DFT results

We ran RPBE on a TiGeSi(001) slab (No. 15) (film thickness 10.9 Å) and found that its N(E) within ~0.2 eV of EF is 0.657 states/eV per atom.
We ran EAM (force field) on W2Ta (No. 139) and found that its lowest zone-center optical phonon frequency (negative if imaginary) is 145.0 1/cm.